Calculated properties

Within r²SCAN, orthorhombic yttrium silver copper oxide (Y₂AgCuO₄) (space group Amm2, #38) is found to have a density of 6.55 g/cm³, an energy above competing phases of 68 meV/atom, a cohesive energy of 5.84 eV/atom and a states at Fermi level of 0.11 per eV per atom. Within GGA-PBEsol, tetragonal titanium cobalt zinc carbide (Ti₇Co₃Zn₂C₇) (space group P4/mmm, #123) is found to have a density of 6.12 g/cm³, an energy above competing phases of 45 meV/atom and a states at Fermi level of 0.46 per eV per atom. Within r2SCAN+rVV10, Hf₀.₆₄Zr₀.₂₇Si₀.₀₉Ox glass (remark: a learned potential made the glass) is found to have a density of 7.900 g/cm³, a Young's modulus of 135.108 GPa, a mean coordination of the cations of 6.305, a mean bond length of 2.086 Å and a formation energy of -3.637 eV/atom. amorphous Ge21Sn12Se67 was studied in r2SCAN+rVV10 (remark: a learned potential made the glass), where its density equals 4.48 g/cm³. Within r²SCAN, monoclinic Ca₄GeSi (space group P2₁/m, #11) is found to have a density of 2.61 g/cm³, an energy above competing phases of 0 meV/atom and a cohesive energy of 3.45 eV/atom. Within r2SCAN+rVV10, rhombohedral Mg₂₇Te₁₆Se₇S₄ (space group R3m, #160) is found to have a density of 3.52 g/cm³, an energy above competing phases of 36 meV/atom and a cohesive energy of 3.44 eV/atom. Ni₀.₅₃Ir₀.₂₉N₀.₁₃Si₀.₀₅ glass was studied in r²SCAN (remark: a learned potential made the glass), where its density equals 12.7 g/cm³. monoclinic copper titanium sulfide (CuTiS₂) (space group P2₁/m, #11) was studied in r2SCAN+rVV10, where its density equals 4.41 g/cm³, its energy above competing phases equals 94 meV/atom, its cohesive energy equals 4.91 eV/atom and its states at Fermi level equals 0.23 per eV per atom. Within r2SCAN+rVV10, orthorhombic lanthanum bismuth telluride (La₃Bi₂Te) (space group Immm, #71) is found to have a density of 7.51 g/cm³, an energy above competing phases of -1 meV/atom, a cohesive energy of 4.89 eV/atom and a states at Fermi level of 0.36 per eV per atom. Within r2SCAN+rVV10, rhombohedral Ba₂RhGa intermetallic (space group R3m, #160) is found to have a density of 5.12 g/cm³. Within r2SCAN+D3(BJ), hexagonal ZrOTe (space group P6₃mc, #186) is found to have a density of 6.644 g/cm³, a mean distance to the nearest neighbour of 2.407 Å, a lattice constant a of 3.640 Å, a lattice constant c of 10.23 Å and a mean distance from the O site to its 3 nearest neighbours of 2.147 Å. Within HSE, monoclinic Ba₂PbSiSe₆ (space group C2, #5) is found to have a density of 5.120 g/cm³, a mean distance to the nearest neighbour of 2.576 Å, a lattice constant a of 12.72 Å, a lattice constant b of 9.821 Å, a lattice constant c of 5.113 Å and a β of the conventional cell of 92.63 °. Within r²SCAN, orthorhombic magnesium indium vanadium sulfide (MgInVS₄) (space group Imma, #74) is found to have a density of 3.61 g/cm³. Within HSE06+D3, monoclinic C₁₈H₁₀Cl₂O₂Se₂ (space group P2₁/c, #14) is found to have a density of 2.009 g/cm³, a mean distance to the nearest neighbour of 1.272 Å, a lattice constant a of 4.758 Å, a lattice constant b of 16.32 Å, a lattice constant c of 10.42 Å and a β of the conventional cell of 95.30 °. Within r2SCAN+U, orthorhombic potassium copper nickel oxide (K₂CuNiO₄) (space group Pmn2₁, #31) is found to have a density of 3.18 g/cm³ and an energy above competing phases of 13 meV/atom. tetragonal silver indium tin selenide (AgInSnSe₄) (space group I4̄, #82) was studied in r2SCAN+rVV10, where its density equals 5.61 g/cm³, its energy above competing phases equals 6 meV/atom and its cohesive energy equals 3.34 eV/atom.